At the HSE06 + spin-orbit coupling level, monoclinic Bi4Ca3Ba2 (P2_1/c, #14) shows a undoped conductivity over relaxation time (best conducting, 300 K) of 0.0048 ×10¹⁸ per Ω m s, a undoped conductivity over relaxation time (best conducting, 600 K) of 0.36 ×10¹⁸ per Ω m s, a undoped conductivity over relaxation time (best conducting, 900 K) of 1.8 ×10¹⁸ per Ω m s, a undoped conductivity over relaxation time (second, 300 K) of 0.0044 ×10¹⁸ per Ω m s, a undoped conductivity over relaxation time (second, 600 K) of 0.30 ×10¹⁸ per Ω m s and a undoped conductivity over relaxation time (second, 900 K) of 1.5 ×10¹⁸ per Ω m s. According to r2SCAN+rVV10, monoclinic Ga3AsS3 (Cm, #8) has a formation energy of -0.7 eV/atom. At the DFT (r2SCAN) level, trigonal Au2NbTi3C2 (P3m1, #156) shows an absorption of a small sphere in water (400 to 700 nm) of 15 μm²/μm³ and an absorption of a small sphere in water (700 to 1350 nm) of 5.2 μm²/μm³. At the DFT (r2SCAN) level, hexagonal AlGaMg14 (P-6m2, #187) shows a colour CIELAB (L*) of 96, a colour CIELAB (a*) of 0.00, a colour CIELAB (b*) of 0.00 and a colour CIELAB (C*) of 0.00. At the DFT (r2SCAN) level, monoclinic Al3YO6 (C2/c, #15) shows a formation energy of -3.4 eV/atom. According to DFT-LDA, tetragonal MoTi2Zr (P4/mmm, #123) has a density of states within about 0.2 eV of the Fermi level of 1.548 states/eV per atom and a mean Fermi velocity of 3.136 10⁵ m/s. According to DFT (r2SCAN), orthorhombic ZnPdRhSr2 (Imm2, #44) has a volume of 23 Å³/atom. According to DFT (r2SCAN), orthorhombic Ga3AuSc3 (Imm2, #44) has a magnetisation of 0.047 T and a spin polarisation at Fermi level of 24 %. According to r2SCAN shifted to the HSE06 gap + spin-orbit coupling, monoclinic Be2SrTl2F8 (C2, #5) has an onset of direct absorption at 1 per μm of 5.67 eV, a calculated onset above band gap of 0.24 eV, an onset of direct absorption at 10 per μm of 5.67 eV, a direct absorption at 589 nm of 0.00 per μm and an efficiency of an ideal solar cell 0.5 μm thick by direct absorption of 0.0 %. According to DFT (PBEsol), Hf substituting for Ta (site 3 of 3) in ZrTa5Al2C4 (P-3m1) (1 in 20) has a density of states within about 0.4 eV of the Fermi level of 0.271 states/eV per atom. According to DFT (r2SCAN), triclinic KHSeO3 (P-1, #2) (calculated at 300 K) has a lattice thermal conductivity (a) of 1.0 W/(m K), a lattice thermal conductivity (b) of 1.1 W/(m K) and a lattice thermal conductivity (c) of 1.2 W/(m K). At the hybrid DFT (HSE06) level, In3ZrSe6 (P21/m) shows a calculated band gap with spin-orbit coupling of 0.00 eV. According to TASK, rhombohedral KB2TaO6 (R-3, #148) (remark: doubtful) has a hole mass (harmonic mean over directions) of 4.047 m_e. At the HSE06 + spin-orbit coupling level, orthorhombic Cd4Te3S (Pmm2, #25) shows a undoped carriers of each sign (600 K) of 1.5e+14 per cm³ and a undoped carriers of each sign (900 K) of 1.4e+16 per cm³. At the r2SCAN+rVV10 level, rhombohedral AlTlO2 (R32, #155) shows a formation energy of -2.4 eV/atom. At the r2SCAN+rVV10 with HSE06 band edges level, IrO2(101) (P4_2/mnm)/Al2O3(100) (C2/m) (remark: this method failed a lab check: a barrier's change between two metals on one substrate) shows an electron barrier of 3.46 eV and a hole barrier of 3.18 eV.